DFT results

According to Meep, on r2SCAN with the gap of HSE06, monoclinic Zn₂MnTa₂O₈ (C2/c) has a wire grid polarizer contrast ratio at 248 nm of 7.4 dB and a WGP transmission T (λ = 248 nm) of 74 %. At the r²SCAN level, orthorhombic Ca₃Pd₂Sn₇ (Cmmm) shows a formation energy from the elements of -0.54 eV atom⁻¹. According to r²SCAN, a-Si₂₄.₉Ca₁₅.₃O₄₉N₁₀.₈ (remark: a learned potential made the glass) has a static relative permittivity εr of 9.25. At the HSE level, rhombohedral BaPt₂Ni (R3̄m) shows a formation energy from the elements of -0.49 eV atom⁻¹. According to r2SCAN+U, MnVO4 (Imma) has a formation energy from the elements of -2.20 eV atom⁻¹. According to r2SCAN+rVV10, monoclinic Bi₂Te₂S (P2₁/m) (temp. 300 K) has a lattice component of thermal conductivity (κl) of 0.76 W/(m K), a κL (isotopically pure) of 0.76 W/(m K), a phonon thermal conductivity κph in grains of size 100 nm of 0.70 W/(m K), a lattice thermal diffusivity of 0.61 mm²/s, an isochoric heat capacity per unit volume of 1.25 MJ/(m³ K) and a heat-capacity-weighted mean anharmonic linewidth relative to frequency (%) of 5.4. At the AM05 level, trigonal Si₃GeSn₂ (P3m1) shows an average DOS within approximately ±0.4 eV of the Fermi level of 0.178 states/eV per atom. At the GGA-PBEsol level, cubic CrIr₃ (Pm3̄m) (-0.75% isotropic strain within the (110) plane) shows a min. optical phonon freq. at Γ (imag. as negative) of 125.4 1/cm. At the r2SCAN+rVV10 level, tetragonal LaAuBi₂ (I4/mmm) shows a mean imaginary dielectric constant ε₂ due to interband transitions at wavelengths of 800 to 2500 nm of 29. According to r2SCAN+rVV10, Sn4AsTe3 (P4/mmm) has a real part of the dielectric function at 633 nm of -27 and an absorptive part ε2 of the complex permittivity for 633 nm light of 47. At the r²SCAN level, Sr2Ni2In (Cmmm) shows a CIELAB lightness of 79, a CIELAB a* (+ red, − green) of -1, a yellowness (b*) of 0.00 and a chroma (C*ab) of 1. According to r2SCAN+rVV10 with HSE06 band edges, magnesium(101̄1) [P6₃/mmc] on zirconium silicate (110) [I4₁/amd] (remark: this method failed a lab check: a barrier's change between two metals on one substrate) has an n-type barrier height of 1.24 eV and a p-type barrier height of 5.25 eV.